DFT results

When Y2Ga2Ge2N (I4/mmm) is calculated with PBEsol, the volume of the unit cell (14 atoms) is 257.1 Å³ and the volume per atom is 18.37 Å³.
We ran r2SCAN on Fe2 Lu3 Si3 (#63) and found that its volume of the unit cell is 557.8 Å³ and its number of atoms in the cell is 32.
When CdZn3Se3Te (Imm2) is calculated with Stillinger-Weber (force field), the conventional cell volume (32 atoms) is 813.4 Å³.
We ran r²SCAN+rVV10 on InSbO4 (P21/c) and found that its volume of the unit cell (Z = 2) is 145.4 Å³.